Al2MgPt5 in No. 139 by r2SCAN -> stiffness matrix element C11 283 GPa, stiffness matrix element C12 153 GPa, stiffness matrix element C13 160 GPa, stiffness matrix element C33 261 GPa, stiffness matrix element C44 89.6 GPa, stiffness matrix element C66 109 GPa
Sr2InGa in P4/mmm by r2SCAN -> average interband ε₂ between 800 and 2500 nm 58
Mn4Ir2Pd4Si in P4/mmm by r2SCAN -> ρ 11.00 g/cc, cohesive energy (E_coh) 4.79 eV per atom, total density of states (TDOS) at EF 0.386 per eV per atom
AgCu2AsO4 in I-42m by r2SCAN+rVV10 -> V/N 12.1 Å^3/atom